Calculated properties

r²SCAN+U run on V2Li2F7 (P-1, triclinic) finished: largest spin moment within a sphere = 1.88 μB
r²SCAN+U run on NiZnNa2F6 (P21/c, monoclinic) finished: largest spin moment within a sphere = 1.75 μB, mean spin splitting in the top 1 eV of filled states = 0.009 eV, mean spin splitting in the bottom 1 eV of empty states = 0.003 eV, best other order less best altermagnet = -0.1 meV per magnetic atom
r2SCAN run on Zn2AgFe (P4/mmm, tetragonal) finished: largest spin moment within a sphere = 2.81 μB
r2SCAN run on Sn2PtSc8 (C2/m, monoclinic) finished: largest spin moment within a sphere = 0.26 μB
r2SCAN run on RuCoTiSi (F-43m, cubic) finished: largest spin moment within a sphere = 1.26 μB
r²SCAN+U run on Ti2MnGeO6 (R3, rhombohedral) finished: largest spin moment within a sphere = 4.20 μB
r2SCAN run on IrLi7O6 (R3, rhombohedral) finished: largest spin moment within a sphere = 0.82 μB
r²SCAN+U run on α-dicobalt diphosphate finished: largest spin moment within a sphere = 2.65 μB, best other order less best altermagnet = -2.1 meV per magnetic atom
r²SCAN+U run on CoRuIr2O8 (Cmmm) finished: largest spin moment within a sphere = 2.41 μB
r2SCAN run on Mn2Ca2C3 (C2/m, monoclinic) finished: largest spin moment within a sphere = 1.30 μB
r2SCAN run on TcAgF5 (C2/c, monoclinic) finished: largest spin moment within a sphere = 1.66 μB, mean spin splitting in the top 1 eV of filled states = 0.025 eV, mean spin splitting in the bottom 1 eV of empty states = 0.008 eV, best other order less best altermagnet = 0.0 meV per magnetic atom
r²SCAN+U run on Re2CoSr4O12 (R-3m, rhombohedral) finished: largest spin moment within a sphere = 2.62 μB